Computed values

Crystal, Space group, System, Functional, Remark, Formation energy [eV per atom]
Sc₃MgC₂, P6₃/mmc, -, DFT-r2SCAN, -, -0.50
In₂GaBP₄, Pmm2, -, PET-OMAD-S (machine-learned potential), -, -0.12
Hf2MnIr2NiAl2, P-4m2, -, DFT-PBEsol, -, -0.74
SrPdAuSn₂, P4/nmm, -, DFT-r2SCAN, -, -0.67
ZrSiSe₄, P2/m, -, r²SCAN+rVV10, -, -1.01
Ta2Ga3Al3, P-4m2, -, DFT-r2SCAN, -, -0.32
PdGe2, Pnnm, -, DFT (LDA), -, -0.30
Ni₂Al, P6̄2m, -, DFT-HSE06, doubtful: it includes the strain energy of another functional's geometry, -0.40
Hf₃VRu₄, P4/mmm, -, DFT-r2SCAN, -, -0.68
ordered CdGe₀.₅Si₀.₅As₂, I4̄, -, r²SCAN+rVV10, -, -0.16
Rb3Lu(AsO4)2, P-3m1, -, DFT-r2SCAN, -, -2.20
Mn₀.₂₅Fe₀.₇₅SiO₃, P2₁/c, random solid solution, r²SCAN+U, -, -2.53
La2TiN2Se2, I4/mmm, -, DFT-r2SCAN, -, -2.06
Mg₂Pd₆H, Fm3̄m, -, DFT-r2SCAN, -, -0.46
Sr₂LuSbO₆, R3̄, -, DFT-r2SCAN, -, -2.95
ZrWAg, P4/nmm, -, DFT-r2SCAN, -, 0.00
ordered Hf₀.₅Zr₀.₅MoSi, I4mm, -, DFT-r2SCAN, -, -0.65
RuIr₁₁, Cmmm, -, DFT-r2SCAN, -, -0.02
GdIr₂Ga₂, I4/mmm, -, MACE-MPA-0 (machine-learned potential), -, -0.71
HfZr₂RuN₄, I4/mmm, -, DFT-r2SCAN, -, -1.35
InSn₂Bi, I4̄2d, -, r²SCAN+rVV10, -, 0.08
DySbO₄, P1̄, -, DFT-r2SCAN, -, -2.64
ordered GaAs₀.₆₂₅Sb₀.₃₇₅, R3m, -, PET-OMAD-S (machine-learned potential), -, -0.21
HfNbCSn, P6̄m2, -, DFT-r2SCAN, -, -0.67
LuTaO4, I41/a, -, DFT-r2SCAN, -, -3.51
V₁₀Si₆N, P3̄1m, -, DFT-r2SCAN, -, -0.75
Mn₂CuNiSe₄, P4̄2m, -, optB88-vdW, doubtful: it includes the strain energy of another functional's geometry, -0.29
Mg₃SSe₂, P3m1, -, DFT-HSE06, doubtful: it includes the strain energy of another functional's geometry, -1.46
Na₂TeI₆, P3̄1m, -, r²SCAN+D3(BJ), -, -0.98
BaSr₂MnCl₈, P2/m, -, r²SCAN+U+rVV10, -, -2.48
InGeF₇, P2₁, -, DFT-r2SCAN, -, -2.69
LaCuSb, P6̄m2, -, PET-MAD-S 1.6 (machine-learned potential), -, -0.88